First-principles data

compound  space group  functional  net magnetization [μB per atom]
Ba₂CrNpO₆  No. 225  r2SCAN+U  0.1
MnAg3  P4/nmm  r2SCAN  0.0